We ran PET-MAD-S 1.6 (machine-learned potential) on AlMoN$_{2}$ (space group R$\bar{3}$m) and found that its cell volume V (hexagonal axes, Z = 3) is 108.4 Å³ and its volume per atom is 9.037 Å³. When Sr3WO6 (space group P21/c) is calculated with HSE06, the cell volume V is 294.2 Å³ and the number of formula units Z is 2.